## Zr2CdC (space group P63/mmc)
SevenNet-0 (machine-learned potential) results
lowest optical phonon at the zone centre (negative if imaginary): 39.63 cm⁻¹

## Y0.5In1.5O3 (space group Ia-3), random alloy
r²SCAN results
mixing energy: 25.5 meV/atom
interaction parameter: 0.340 eV per shared site
density: 6.48 g/cm³
volume above Vegard's law: 0.2 %

## Zr-Cu-Ag compound ZrCu$_{4}$Ag (space group F$\bar{4}$3m)
r²SCAN results
spread of the superconducting gap over the Fermi surface in r2SCAN: 34 %
coherence length without defects in r2SCAN: 285 nm
London penetration depth without defects in r2SCAN: 58 nm
product of λ and the phonons' mean square energy in r2SCAN: 162 meV²
logarithmic mean energy of the phonons that couple in r2SCAN: 16.3 meV

## Mg2RuIrP2 (space group Ibam)
r²SCAN results
colour CIELAB (L*): 65
colour CIELAB (a*): 2
colour CIELAB (b*): -5
colour CIELAB (C*): 6

## GeBiTe3 (space group R-3)
PET-OMat-S+D3(BJ) (machine-learned potential) results
bulk modulus: 25 GPa

## CaNi$_{4}$O$_{8}$ (calcium nickel oxide) (space group R$\bar{3}$m), Ni 2p XPS peak, reference: NiAl, in space group 221
r²SCAN results
initial state part of the shift: 1.43 eV

## V-Ru-Ir-Zn compound VRuIrZn (space group F$\bar{4}$3m)
r²SCAN results
calculated band gap: 0.00 eV

## MnSeO4 (space group Pnma)
r2SCAN+U results
field gradient Vzz (Mn): 5.19 ×10²¹ V/m²
field gradient's asymmetry (Mn): 0.94
quadrupole coupling size (Mn): 41.4 MHz
highest NQR line (Mn): 11.1 MHz
field gradient Vzz (Se): 1.89 ×10²¹ V/m²
field gradient's asymmetry (Se): 0.17

## Ba-Zn-In compound Ba$_{2}$ZnIn (space group P4/mmm)
r²SCAN results
electrons per atom (filled shells, Ba 5p): 6.0
band centre from the Fermi level (filled shells, Ba 5p): -14.11 eV
electrons per atom (filled shells, Zn 3d): 10
band centre from the Fermi level (filled shells, Zn 3d): -7.25 eV
electrons per atom (filled shells, In 5s): 1.7
band centre from the Fermi level (filled shells, In 5s): -5.00 eV

## Fr2AuO2 (space group I4/mmm)
r2SCAN+rVV10 results
nearest neighbours (Au–O): 1.92 Å
nearest neighbours (Fr–O): 3.05 Å

## Ca-Ni-Ir-Al compound CaNiIr$_{2}$Al$_{4}$ (space group R$\bar{3}$m)
r²SCAN results
site moments (Ca): 0.05 μB
site moments (Ni): 0.23 μB
site moments (Ir): 0.08 μB

## Ga$_{2}$TeSe$_{2}$ (space group I4$_{1}$md)
a fit to the RPA's screening (on r2SCAN's bands) results
inverse range of the screening: 1.16 Å⁻¹

## Li2TlScCl6 (space group R-3)
r2SCAN+rVV10 results
formation energy: -2.09 eV/atom

## Ni2GaGe (space group P63/mmc)
PBEsol+DMFT results
largest lasting moment of a d shell in the paramagnet: 0.033 μB
largest instantaneous moment of a d shell: 0.967 μB
mass enhancement of the quasiparticles: 1.194

## BaPt2Si (space group Pnma)
r²SCAN results
wavelength (dip in reflectance): 450 nm
reflectance (dip in reflectance): 37 %

## 2H-AgCoO$_{2}$
r2SCAN+U + SOC results
undoped Seebeck coefficient (900 K): -635 μV/K

## zinc-blende AlP
r2SCAN + SOC results
undoped Seebeck coefficient with scattering by density of states (900 K): -891 μV/K

## NiSnTe (space group Pca21)
r²SCAN results
colour CIELAB (L*): 82
colour CIELAB (a*): 1
colour CIELAB (b*): 0.00
colour CIELAB (C*): 1

## HfNi4Al (space group F-43m)
r²SCAN results
states at Fermi level with spin-orbit coupling: 0.63 per eV per atom
cohesive energy with spin-orbit coupling: 5.13 eV/atom

## W(110) on MgO(110)
r2SCAN+rVV10 results
spacing: 2.25 Å

## ordered SrZr$_{0.75}$Ti$_{0.25}$O$_{3}$ (space group P$\bar{1}$), La incorporated on the Sr sublattice, Wyckoff position 2i (0.5, 0.98, 0.74), at the chemical potential limit that most favours the defect
r2SCAN with HSE06 band edges results
remark: further charges may be stable
formation energy with Fermi level at valence band top (charge +1): -3.50 eV

## Ru2Ga3 (space group I4/mmm)
GGA-PBEsol results
lowest optical phonon at the zone centre (negative if imaginary): 110.5 cm⁻¹

## ordered Sn$_{0.0625}$Ge$_{0.75}$Si$_{0.1875}$ (space group Pm)
PET-OMat-S (machine-learned potential) results
formation energy: 0.04 eV/atom

## mullite-type BiMn$_{2}$O$_{5}$
optB86b-vdW results
elastic constant C33: 278 GPa
elastic constant C44: 81.0 GPa
elastic constant C66: 68.7 GPa

## AuCu3 (space group I4/mmm), Cd substituting for Cu (site 1 of 2), 1 in 24
r2SCAN+SOC results
density of states within about 0.4 eV of the Fermi level: 0.287 states/eV per atom

## Tl3TaSe4 (space group I-43m), holes
HSE06 + SOC results
Seebeck coefficient at 900 K (doping 1e+18 per cm³): 778 μV/K
Seebeck coefficient at 900 K (doping 1e+19 per cm³): 580 μV/K
Seebeck coefficient at 900 K (doping 1e+20 per cm³): 382 μV/K
Seebeck coefficient at 900 K (doping 1e+21 per cm³): 188 μV/K

## Rb3Nb(O2)4 (space group I-42m), holes
HSE06 + SOC results
remark: The holes are so heavy that they may hop rather than move in bands, which the calculation assumes
highest power factor over relaxation time (300 K): 8.9 ×10¹⁰ W/(m K² s)
highest power factor over relaxation time (600 K): 8.5 ×10¹⁰ W/(m K² s)
highest power factor over relaxation time (900 K): 7.1 ×10¹⁰ W/(m K² s)

## α-quartz SiO2 (space group P3221)
r2SCAN, of the electrons alone, at long wavelengths results
birefringence: 0.009
refractive index: 1.543
measured: size of the birefringence 0.009 (quartz, approximate value), refractive index 1.5442 (α-quartz, at 589.2 nm)

## glassy 63.2SiO$_{2}$·31.6CaO·5.3Al$_{2}$O$_{3}$
r2SCAN+rVV10 results
remark: a learned potential made the glass; this method failed its lab check; its conductivities tend to be low
Allen-Feldman thermal conductivity (100 K): 0.435 W/(m K)
Allen-Feldman thermal conductivity (150 K): 0.594 W/(m K)
Allen-Feldman thermal conductivity (200 K): 0.699 W/(m K)
Allen-Feldman thermal conductivity (250 K): 0.773 W/(m K)
Allen-Feldman thermal conductivity (400 K): 0.900 W/(m K)
Allen-Feldman thermal conductivity (500 K): 0.945 W/(m K)

## Mg$_{3}$Zr$_{2}$TiN$_{6}$ (magnesium zirconium titanium nitride) (space group C2/m)
HSE06 + SOC results
undoped carriers of each sign (900 K): 2.8e+15 per cm³

## C$_{5}$H$_{6}$O$_{2}$S$_{3}$Se (space group P2$_{1}$/c)
r2SCAN+rVV10 results
energy above hull: 236 meV/atom
cohesive energy: 4.31 eV/atom
density: 2.23 g/cm³

## MnRh2Al3 (space group P4/mmm)
LDA results
density of states within about 0.2 eV of the Fermi level: 0.383 states/eV per atom
spin polarisation near the Fermi level: -9.42 %
largest spin moment on one atom: 2.064 μB